First-principles data

Q: What does v2-sregTM give for a neutral Rh vacancy in Y3Rh2AuZn3 [P31m, No. 157] (27-site supercell)?
A: The D(E) averaged from about 0.4 eV below to about 0.4 eV above EF is 0.634 states/eV per atom.

Task: estimate the r2SCAN+SOC result for Ge substituting for Ga in SrMgZnGa2 [I-4m2] (1 in 10).
Answer: D(E) averaged from about 0.4 eV below to about 0.4 eV above EF 0.355 states/eV per atom